First-principles data

Formula & Space group & Case & measured & Method & Result \\
\hline
NiCu5Be7 & R3m & - & - & r2SCAN meta-GGA & volume 9.3 Å³/atom \\
K3Hg11 & Immm & - & density 10.13 g/cm³ (α-La3Al11 type, X-ray density from lattice parameters) & r2SCAN meta-GGA & shear modulus 4.1 GPa; Young's modulus 11.3 GPa; Poisson ratio 0.39; density 9.36 g/cm³; hydrostatic bulk modulus 16.7 GPa; universal anisotropy index 2.8 \\
Ba$_2$Ge$_2$Te$_5$ & Pna2$_1$ & (001) facet, terminated by half a layer of Te, with Te and Ge beneath, from the bulk band edges & - & HSE06 hybrid DFT & surface electron affinity 4.48 eV \\
TiCr2 & Fd-3m & Ga substituting for Ti, 1 in 8 & - & PET-OMat-S (machine-learned potential) & substitution energy 0.48 eV \\
Rb$_3$K$_4$O$_4$ & Amm2 & - & - & HSE06 hybrid DFT & calculated band gap 0.00 eV \\
SrMn$_2$(P$_2$O$_7$)$_2$ & P$\bar{1}$ & - & - & r²SCAN+U & Neel temperature 21 K; mean field temperature 29 K; Curie Weiss temperature 11 K; magnon bandwidth 5.3 meV; fastest magnon speed 1.3 km/s; slowest magnon speed 0.58 km/s \\
Mg$_6$Ga$_5$N & R$\bar{3}$c & - & - & r2SCAN meta-GGA & plasma frequency 3.00 eV; rms Fermi velocity 4.96 ×10⁵ m/s; resistivity times mean free path 29.6 ×10⁻¹⁶ Ω m²; lowest plasma frequency 2.76 eV; highest plasma frequency 3.44 eV; resistivity times mean free path along best axis 25.5 ×10⁻¹⁶ Ω m² \\
LaMg$_9$Ag$_2$ & I4$_1$/amd & - & - & r2SCAN meta-GGA & states at the Fermi level per eV per atom of its element (La 5d) 1.55; states at the Fermi level per eV per atom of its element (La 4f) 0.094; states at the Fermi level per eV per atom of its element (Ag 4d) 0.025 \\